DFT results

Within r2SCAN, AgTa₂Te₄ (Pm) is found to have a bulk elastic modulus of 54 GPa.